DFT results

hexagonal AuRhO2 [P63/mmc]
functional: HSE12s
K_0: 202 GPa